Computed values

We ran r2SCAN on HfTi2Ru in Immm and found that its absorption of a small sphere in water (400 to 700 nm) is 12 μm²/μm³ and its absorption of a small sphere in water (700 to 1350 nm) is 4.0 μm²/μm³. We ran r2SCAN+rVV10 with HSE06 band edges on CdSe(110) (F$\bar{4}$3m)/PbTiO$_{3}$(100) (P4mm) and found that its valence offset (film less substrate) is 0.63 eV and its conduction offset (film less substrate) is -0.84 eV. We ran r2SCAN on rhombohedral ScTiP$_{2}$ in #166 (at p = 5 GPa) and found that its lowest optical phonon at the zone centre (negative if imaginary) is 213.1 cm⁻¹. We ran PBEsol on tetragonal ordered CuSn$_{0.5}$Si$_{0.5}$As$_{2}$ in #121 and found that its density of states within about 0.4 eV of the Fermi level is 0.376 states/eV per atom, its shear modulus (Hill average) is 25.27 GPa, its Young's modulus (Hill average) is 68.26 GPa, its elastic constant C11 is 93.20 GPa, its elastic constant C12 is 64.27 GPa and its elastic constant C13 is 64.90 GPa. When a (001)-oriented surface of orthorhombic HfTiZnN in #63 is calculated with r2SCAN, the work function is 3.8 eV. When trigonal KZr$_{10}$O$_{2}$N$_{9}$ in #164 is calculated with r2SCAN, the formation energy is -2.1 eV per atom. When monoclinic Rb$_{3}$Bi$_{2}$NpTe$_{6}$ in #12 is calculated with r2SCAN+rVV10, the magnetic moment is 0.0 μB per atom. We ran r2SCAN on In14BiSb in Amm2 and found that its plasma frequency is 5.74 eV, its rms Fermi velocity is 9.15 ×10⁵ m/s, its resistivity times mean free path is 14.8 ×10⁻¹⁶ Ω m², its lowest plasma frequency is 5.17 eV, its highest plasma frequency is 6.24 eV and its resistivity times mean free path along best axis is 13.5 ×10⁻¹⁶ Ω m². We ran PBEsol+DMFT on Ni2Ag2In5Bi in P3m1 (-1.5% biaxial strain in the (0001) plane) and found that its largest lasting moment of a d shell in the paramagnet is 0.068 μB, its largest instantaneous moment of a d shell is 0.951 μB and its mass enhancement of the quasiparticles is 1.128. When monoclinic BaBiO$_{2}$(NO$_{3}$) in #8 is calculated with r2SCAN, the nearest neighbours (N–O) is 1.25 Å, the nearest neighbours (Bi–O) is 2.19 Å and the nearest neighbours (Ba–O) is 2.65 Å. When argutite (GeO$_{2}$) is calculated with r2SCAN, the band edge's slope at 300 K (conduction edge at a fixed lattice) is -0.12 meV/K, the band edge's zero point shift (conduction edge at a fixed lattice) is -141 meV and the band edge's shift at 300 K (conduction edge at a fixed lattice) is -157 meV. We ran HSE06 on Al3BN2Sb2 in Cm and found that its volume is 16 Å³ per atom. We ran r2SCAN+rVV10 on a (103)-oriented surface of tetragonal Ca$_{2}$Sb in #139 (terminated by half a plane of Ca, with Ca and Sb beneath) and found that its tensile surface stress averaged over directions is 0.2 N/m. When ScNb2Al4 in I4/mmm is calculated with r2SCAN, the resistivity times mean free path along worst axis is 20.0 ×10⁻¹⁶ Ω m². When tetragonal SrCuSn$_{3}$ in #107 is calculated with r2SCAN, the mean interband ε2 from 800 to 2500 nm is 30. When tetragonal W$_{2}$Ta$_{3}$Ni in #123 is calculated with PBEsol, the formation energy is 0.1 eV per atom. We ran r2SCAN+rVV10 on triclinic RbBiCuBr$_{6}$ in #1 and found that its electron density of states mass is 11 m_e, its effective density of conduction states at 300 K is 8.9e+20 per cm³, its distance to the next conduction band of its spin is 2.61 eV, its hole mass is 11 m_e, its hole density of states mass is 9.5 m_e and its effective density of valence states at 300 K is 7.4e+20 per cm³. We ran r2SCAN on orthorhombic Zr$_{3}$Fe$_{4}$Si$_{4}$ in #71 and found that its elastic constant (C44) is 67.1 GPa, its elastic constant (C55) is 102 GPa and its elastic constant (C66) is 116 GPa. We ran r2SCAN on tetragonal Ba$_{2}$Ag$_{3}$AlSn$_{4}$ in #115 and found that its states at Fermi level with spin-orbit coupling is 0.41 per eV per atom. We ran r2SCAN+rVV10 on the (010) surface of Ni(O2)2F2 in Pca21 (ending in half a plane of O over O, F, Ni, O, OF, OF, O, Ni, F, O, 2 O and O) and found that its outer atoms move out from slab middle (O) is 0.83 Å. We ran r2SCAN on Sm2Tc2O7 in Fd-3m and found that its largest spin moment within a sphere without 4f moments is 1.70 μB and its best other order less best altermagnet is -6.5 meV per magnetic atom. When Sr3YIrO6 in R-3c (at 600 K) is calculated with r2SCAN, the cubic forces at classical thermal displacements percent of harmonic is 21, the four phonon percent of heat carrying phonons scattering is 10 and the tunnelling percent of conductivity is 19. We ran r2SCAN on Li2LaGaO4 in I-42m (on the lattice of Li2LaAlO4) (remark: doubtful: two programs disagree under PBEsol; without LO-TO splitting) and found that its highest zone-center phonon is 644 cm⁻¹. We ran r2SCAN+rVV10 on tetragonal Sr$_{2}$AgAu$_{4}$Sb$_{3}$ in #115 and found that its states at the Fermi level is 0.32 per eV per atom.